{"formula": "VCr2C", "sg": "#63", "xc": "r2SCAN meta-GGA", "C11 [GPa]": 519, "C12 [GPa]": 202, "C13 [GPa]": 202, "C22 [GPa]": 436, "C23 [GPa]": 230, "C33 [GPa]": 496}
{"formula": "Pt2InGe", "sg": "Pmmn", "xc": "r2SCAN meta-GGA", "C11 [GPa]": 177, "C12 [GPa]": 96.2, "C13 [GPa]": 141, "C22 [GPa]": 328, "C23 [GPa]": 100, "C33 [GPa]": 173}
{"formula": "Ta2Nb2Ru", "sg": "#139", "xc": "r2SCAN meta-GGA", "C11 [GPa]": 347, "C12 [GPa]": 174, "C13 [GPa]": 147, "C33 [GPa]": 345, "C44 [GPa]": 77.9, "C66 [GPa]": 72.2}
{"formula": "C14H8Cl2", "sg": "#2", "xc": "r²SCAN+rVV10", "C24 [GPa]": 0.4, "C25 [GPa]": 1.1, "C26 [GPa]": -0.6, "C34 [GPa]": 0.8, "C35 [GPa]": -3.4, "C36 [GPa]": 0.8}
{"formula": "Mg2ZrRh", "sg": "#99", "xc": "r2SCAN meta-GGA", "C11 [GPa]": 107, "C12 [GPa]": 44.4, "C13 [GPa]": 62.4, "C33 [GPa]": 69.4, "C44 [GPa]": 58.4, "C66 [GPa]": 41.9}
{"formula": "V6MoGe2", "sg": "#12", "xc": "r2SCAN meta-GGA", "C44 [GPa]": 89.6, "C55 [GPa]": 107, "C66 [GPa]": 97.9, "C15 [GPa]": 5.3, "C25 [GPa]": 0.3, "C35 [GPa]": -14.3}
{"formula": "Cs4PtS", "sg": "P4/mmm", "xc": "r2SCAN meta-GGA", "C11 [GPa]": 22.2, "C12 [GPa]": 13.2, "C13 [GPa]": 8.9, "C33 [GPa]": 26.0, "C44 [GPa]": 3.9, "C66 [GPa]": 8.7}
{"formula": "HfZrNi", "sg": "#69", "xc": "r2SCAN meta-GGA", "C11 [GPa]": 184, "C12 [GPa]": 81.6, "C13 [GPa]": 102, "C22 [GPa]": 205, "C23 [GPa]": 130, "C33 [GPa]": 182}
{"formula": "ScMn6Si6", "sg": "#191", "xc": "r2SCAN meta-GGA", "C11 [GPa]": 327, "C12 [GPa]": 77.6, "C13 [GPa]": 65.7, "C33 [GPa]": 405, "C44 [GPa]": 117}
{"formula": "KIrF6", "sg": "R-3", "xc": "r2SCAN meta-GGA", "C15 [GPa]": 0.4}
{"formula": "Pb2Cu7(AsO4)6", "sg": "#2", "xc": "r2SCAN meta-GGA", "C45 [GPa]": -4.0, "C46 [GPa]": 2.2, "C56 [GPa]": -2.3}
{"formula": "C13H18N2O4", "sg": "Cc", "xc": "r²SCAN+rVV10", "C46 [GPa]": -1.4}
{"formula": "Sr2CuRhO5", "sg": "#36", "xc": "r2SCAN meta-GGA", "C11 [GPa]": 237, "C12 [GPa]": 71.5, "C13 [GPa]": 86.5, "C22 [GPa]": 128, "C23 [GPa]": 61.9, "C33 [GPa]": 141}
{"formula": "Sc2NiAl3", "sg": "P63/mmc", "xc": "r2SCAN meta-GGA", "C11 [GPa]": 212, "C12 [GPa]": 54.1, "C13 [GPa]": 52.6, "C33 [GPa]": 231, "C44 [GPa]": 82.5}
{"formula": "Ca2Rh2InSn3", "sg": "#8", "xc": "r2SCAN meta-GGA", "C11 [GPa]": 110, "C12 [GPa]": 43.9, "C13 [GPa]": 46.4, "C22 [GPa]": 141, "C23 [GPa]": 77.7, "C33 [GPa]": 110}
{"formula": "In2Bi", "sg": "#194", "xc": "r²SCAN+rVV10", "C11 [GPa]": 57.6, "C12 [GPa]": 48.1, "C13 [GPa]": 27.8, "C33 [GPa]": 80.0, "C44 [GPa]": 15.6}
{"formula": "MnC12N4H8Se2Cl2", "sg": "#2", "xc": "r²SCAN+rVV10", "C24 [GPa]": 2.8, "C25 [GPa]": 0.0, "C26 [GPa]": 5.4, "C34 [GPa]": 8.0, "C35 [GPa]": -4.4, "C36 [GPa]": 0.6}
{"formula": "Mn5As4", "sg": "#87", "xc": "r2SCAN meta-GGA", "C11 [GPa]": 64.3, "C12 [GPa]": 27.6, "C13 [GPa]": 33.7, "C33 [GPa]": 70.5, "C44 [GPa]": 36.6, "C66 [GPa]": 44.5}
{"formula": "Ca2CrSbO6", "sg": "#11", "xc": "r²SCAN+U", "C44 [GPa]": 111, "C55 [GPa]": 101, "C66 [GPa]": 94.4, "C15 [GPa]": 2.4, "C25 [GPa]": -2.9, "C35 [GPa]": -0.7}
{"formula": "Y5Pt2Sb", "sg": "#140", "xc": "r2SCAN meta-GGA", "C11 [GPa]": 106, "C12 [GPa]": 55.3, "C13 [GPa]": 65.4, "C33 [GPa]": 81.9, "C44 [GPa]": 40.3, "C66 [GPa]": 31.0}
{"formula": "AgVWO6", "sg": "P-31c", "xc": "r2SCAN meta-GGA", "C11 [GPa]": 230, "C12 [GPa]": 144, "C13 [GPa]": 43.5, "C33 [GPa]": 77.8, "C44 [GPa]": 18.1, "C15 [GPa]": 4.7}
{"formula": "Na2ThF6", "sg": "#150", "xc": "r2SCAN meta-GGA", "C11 [GPa]": 81.8, "C12 [GPa]": 39.2, "C13 [GPa]": 35.3, "C33 [GPa]": 151, "C44 [GPa]": 31.9, "C14 [GPa]": -3.1}
{"formula": "Sc6GeP2S3", "sg": "#12", "xc": "r2SCAN meta-GGA", "C44 [GPa]": 88.7, "C55 [GPa]": 60.1, "C66 [GPa]": 57.9, "C15 [GPa]": 14.9, "C25 [GPa]": -7.1, "C35 [GPa]": -6.1}
{"formula": "FeIr", "sg": "#12", "xc": "r2SCAN meta-GGA", "C44 [GPa]": 98.6, "C55 [GPa]": 131, "C66 [GPa]": 102, "C15 [GPa]": 29.0, "C25 [GPa]": -25.8, "C35 [GPa]": -22.1}
{"formula": "CrCoSi", "sg": "#62", "xc": "r2SCAN meta-GGA", "C44 [GPa]": 141, "C55 [GPa]": 128, "C66 [GPa]": 152}
{"formula": "CaAu2In", "sg": "#225", "xc": "r2SCAN meta-GGA", "C11 [GPa]": 91.1, "C12 [GPa]": 62.7, "C44 [GPa]": 22.8}
{"formula": "Y6C2PS3", "sg": "C2/m", "xc": "r2SCAN meta-GGA", "C44 [GPa]": 78.4, "C55 [GPa]": 79.6, "C66 [GPa]": 76.0, "C15 [GPa]": -16.0, "C25 [GPa]": 16.7, "C35 [GPa]": 0.0}
{"formula": "wurtz-stannite Ag2MnSnS4", "xc": "r2SCAN meta-GGA", "C11 [GPa]": 76.7, "C12 [GPa]": 43.6, "C13 [GPa]": 39.7, "C22 [GPa]": 75.5, "C23 [GPa]": 47.0, "C33 [GPa]": 94.2}
{"formula": "CrO", "sg": "#66", "xc": "r²SCAN+U", "C11 [GPa]": 154, "C12 [GPa]": 126, "C13 [GPa]": 123, "C22 [GPa]": 158, "C23 [GPa]": 133, "C33 [GPa]": 372}
{"formula": "Y6BiAs2Se3", "sg": "C2/m", "xc": "r²SCAN+rVV10", "C44 [GPa]": 81.2, "C55 [GPa]": 40.8, "C66 [GPa]": 37.3, "C15 [GPa]": 18.9, "C25 [GPa]": -9.8, "C35 [GPa]": -7.1}
{"formula": "CaGeSe2", "sg": "Pm", "xc": "r²SCAN+rVV10", "C11 [GPa]": 75.5, "C12 [GPa]": 38.8, "C13 [GPa]": 9.3, "C22 [GPa]": 94.4, "C23 [GPa]": 11.5, "C33 [GPa]": 105}
{"formula": "Al3AsSe3", "sg": "#8", "xc": "r²SCAN+rVV10", "C46 [GPa]": 6.2}